Formula, Symmetry, System, expt., Theory, Remark, ΔEf [eV atom⁻¹]
monoclinic AuTe4W, P21/m, treated as non-magnetic, -, r2SCAN, -, 0.02
CsNpSeF2, Cmcm, -, -, r2SCAN+rVV10, -, -2.93
orthorhombic BiLa3Rh, Cmcm, -, -, r2SCAN+rVV10, -, -0.84
orthorhombic Ga4LaSr2, Immm, -, -, r2SCAN, -, -0.62
rhombohedral BBr3Mo8S16, R32, -, -, r2SCAN+rVV10, -, -0.92
tetragonal BaGaPd2Sb, P4/nmm, -, -, r2SCAN, -, -0.79
K2Zn2MnS4, C2/m, -, -, r2SCAN, -, -1.16
CaPdZnGa, R3m, -, -, PET-OMAD-S (machine-learned potential), -, -0.53
tetragonal AlIr2Ni2Ti2Zn, P-4m2, -, -, r2SCAN, -, -0.73
tetragonal AlPt3Si4Y2, P-4m2, -, -, r2SCAN, -, -1.07
triclinic CoIrNi4, P-1, -, -, r2SCAN, -, 0.00
TlAg2BiI6, R3, -, -, r2SCAN+rVV10, -, -0.42
triclinic Cu2Ni4Pt, P-1, -, -, N12, doubtful: it includes the strain energy of another functional's geometry, -0.03
orthorhombic BaGa2S2Se2, Cccm, -, -, r2SCAN+rVV10, -, -1.33
orthorhombic Ag2GaSnSr, Imm2, -, -, optB88-vdW, -, -0.31
Cd(BH4)2, P42nm, -, -, r2SCAN, -, -0.03
rhombohedral MgPb4S4Se, R-3m, -, -, PBEsol, -, -0.70
orthorhombic Si3Ti2Zr3, Fmm2, -, -, r2SCAN, -, -0.80
monoclinic copper molybdate, C2/c, -, CuMoO4 (P-1): formation enthalpy = -225 kcal/mol (298 K), r2SCAN+rVV10, -, -1.62
orthorhombic dihafnium nitride, Pnnm, -, -, r2SCAN+rVV10, -, -1.41
orthorhombic K4Se4Sn, Pnma, -, -, r2SCAN+rVV10, -, -1.21
TlI-type tin monosulfide, -, -, "SnS (Pnma): formation enthalpy = -0.5203 eV/atom (298 K, marked uncertain)", HSE06+D3, -, -0.52
tetragonal Al2SnTe, I-42d, -, -, PBEsol+D3, -, -0.06
MgScRh, I4mm, -, -, optPBE-vdW, -, -0.61
tetragonal GeZr2, I4/mcm, -, -, BLYP, doubtful: it includes the strain energy of another functional's geometry, -0.59
trigonal Br2HfMgTe2, P-3m1, -, -, r2SCAN+D4, -, -1.35
monoclinic GePbSi3, C2/m, -, -, LDA, doubtful: it includes the strain energy of another functional's geometry, 0.20
trigonal S5TeZn6, P3m1, -, -, r2SCAN, -, -0.88
orthorhombic NiS5Ta, Cmcm, -, -, r2SCAN+rVV10, -, -0.67
orthorhombic Pt3Sc2, Fdd2, -, -, r2SCAN, -, -1.19
gordonite (MgAl2(PO4)2(OH)2·8H2O), -, -, -, r2SCAN, -, -1.70
Mg2Cu3P, R-3m, -, -, r2SCAN-L, -, -0.17